crystal & space group & method & result \\
\hline
tetragonal La2Pt3AuSn4 & P-4m2, no. 115 & r2SCAN & Im ε_inter at ħω = 3 eV 10; Im ε_inter at ħω = 5 eV 7.2 \\
cubic GdNi7O12 & Im-3, no. 204 & r2SCAN+U & Im ε_inter at ħω = 0.5 eV 22; Im ε_inter at ħω = 0.75 eV 15; Im ε_inter at ħω = 1 eV 10; Im ε_inter at ħω = 1.25 eV 9.9; Im ε_inter at ħω = 1.5 eV 8.4; Im ε_inter at ħω = 2 eV 6.0 \\
monoclinic Ba3Rh2Sn4 & C2/m, no. 12 & r2SCAN & Im ε_inter at ħω = 0.5 eV 36; Im ε_inter at ħω = 0.75 eV 26; Im ε_inter at ħω = 1 eV 24; Im ε_inter at ħω = 1.25 eV 19; Im ε_inter at ħω = 1.5 eV 17; Im ε_inter at ħω = 2 eV 14 \\
La4Ga2N & I4/mmm & r2SCAN & Im ε_inter at ħω = 3 eV 9.6; Im ε_inter at ħω = 5 eV 6.4 \\
CuIn & C2/m & r2SCAN & Im ε_inter at ħω = 0.5 eV 78; Im ε_inter at ħω = 0.75 eV 54; Im ε_inter at ħω = 1 eV 34; Im ε_inter at ħω = 1.25 eV 32; Im ε_inter at ħω = 1.5 eV 36; Im ε_inter at ħω = 2 eV 33 \\
tetragonal Au2Zn4Sn & P4_2/mnm, no. 136 & r2SCAN & Im ε_inter at ħω = 0.5 eV 155; Im ε_inter at ħω = 0.75 eV 128; Im ε_inter at ħω = 1 eV 72; Im ε_inter at ħω = 1.25 eV 45; Im ε_inter at ħω = 1.5 eV 37; Im ε_inter at ħω = 2 eV 22 \\
tetragonal YCuAuGe2 & I-4m2, no. 119 & r2SCAN & Im ε_inter at ħω = 0.5 eV 3.2; Im ε_inter at ħω = 0.75 eV 42; Im ε_inter at ħω = 1 eV 46; Im ε_inter at ħω = 1.25 eV 33; Im ε_inter at ħω = 1.5 eV 25; Im ε_inter at ħω = 2 eV 14 \\
orthorhombic Ta3IrN & Cmcm, no. 63 & r2SCAN & Im ε_inter at ħω = 3 eV 19; Im ε_inter at ħω = 5 eV 12 \\
tetragonal Pt2RhIn & I4/mmm, no. 139 & r2SCAN & Im ε_inter at ħω = 0.5 eV 44; Im ε_inter at ħω = 0.75 eV 38; Im ε_inter at ħω = 1 eV 32; Im ε_inter at ħω = 1.25 eV 32; Im ε_inter at ħω = 1.5 eV 33; Im ε_inter at ħω = 2 eV 23 \\
orthorhombic ScPdAu & Cmcm, no. 63 & r2SCAN & Im ε_inter at ħω = 0.5 eV 90; Im ε_inter at ħω = 0.75 eV 41; Im ε_inter at ħω = 1 eV 22; Im ε_inter at ħω = 1.25 eV 18; Im ε_inter at ħω = 1.5 eV 12; Im ε_inter at ħω = 2 eV 9.6 \\
La6C2NS3 & C2/m & r2SCAN & Im ε_inter at ħω = 3 eV 4.0; Im ε_inter at ħω = 5 eV 7.7 \\
orthorhombic HfTi2N3 & Immm, no. 71 & r2SCAN & Im ε_inter at ħω = 3 eV 2.3; Im ε_inter at ħω = 5 eV 5.5 \\
orthorhombic Ca2CuAu & Amm2, no. 38 & r2SCAN & Im ε_inter at ħω = 0.5 eV 39; Im ε_inter at ħω = 0.75 eV 37; Im ε_inter at ħω = 1 eV 28; Im ε_inter at ħω = 1.25 eV 16; Im ε_inter at ħω = 1.5 eV 12; Im ε_inter at ħω = 2 eV 11 \\
tetragonal BaCa4Mg & P4/mmm, no. 123 & r2SCAN & Im ε_inter at ħω = 0.5 eV 54; Im ε_inter at ħω = 0.75 eV 41; Im ε_inter at ħω = 1 eV 26; Im ε_inter at ħω = 1.25 eV 18; Im ε_inter at ħω = 1.5 eV 11; Im ε_inter at ħω = 2 eV 5.7 \\
PtTe2 & P63mc & r2SCAN+rVV10 & Im ε_inter at ħω = 3 eV 13; Im ε_inter at ħω = 5 eV 8.5 \\
Sr2ScPd4Sb3 & P-4m2 & r2SCAN & Im ε_inter at ħω = 0.5 eV 38; Im ε_inter at ħω = 0.75 eV 27; Im ε_inter at ħω = 1 eV 26; Im ε_inter at ħω = 1.25 eV 17; Im ε_inter at ħω = 1.5 eV 15; Im ε_inter at ħω = 2 eV 10 \\
cubic Th3Ni3Sn4 & I-43d, no. 220 & r2SCAN & Im ε_inter at ħω = 3 eV 16; Im ε_inter at ħω = 5 eV 9.6 \\
rhombohedral ScCu8In3 & R3m, no. 160 & r2SCAN & Im ε_inter at ħω = 0.5 eV 84; Im ε_inter at ħω = 0.75 eV 61; Im ε_inter at ħω = 1 eV 71; Im ε_inter at ħω = 1.25 eV 60; Im ε_inter at ħω = 1.5 eV 44; Im ε_inter at ħω = 2 eV 24 \\
monoclinic Ag5GaTe6 & C2/m, no. 12 & r2SCAN+rVV10 & Im ε_inter at ħω = 0.5 eV 125; Im ε_inter at ħω = 0.75 eV 61; Im ε_inter at ħω = 1 eV 30; Im ε_inter at ħω = 1.25 eV 14; Im ε_inter at ħω = 1.5 eV 8.6; Im ε_inter at ħω = 2 eV 6.9 \\
orthorhombic Sc6Ni2Sn & Immm, no. 71 & r2SCAN & Im ε_inter at ħω = 3 eV 12; Im ε_inter at ħω = 5 eV 7.9 \\
tetragonal MgAu6Ge & P4/mmm, no. 123 & r2SCAN & Im ε_inter at ħω = 0.5 eV 118; Im ε_inter at ħω = 0.75 eV 102; Im ε_inter at ħω = 1 eV 47; Im ε_inter at ħω = 1.25 eV 29; Im ε_inter at ħω = 1.5 eV 20; Im ε_inter at ħω = 2 eV 14 \\
CaMg2Au & Cmcm & r2SCAN & Im ε_inter at ħω = 3 eV 5.1; Im ε_inter at ħω = 5 eV 3.4 \\
tetragonal MgAg6Sn & P4/mmm, no. 123 & r2SCAN & Im ε_inter at ħω = 3 eV 6.5; Im ε_inter at ħω = 5 eV 3.7 \\
trigonal LaMgRh2Si2 & P-3m1, no. 164 & r2SCAN & Im ε_inter at ħω = 3 eV 9.2; Im ε_inter at ħω = 5 eV 6.3 \\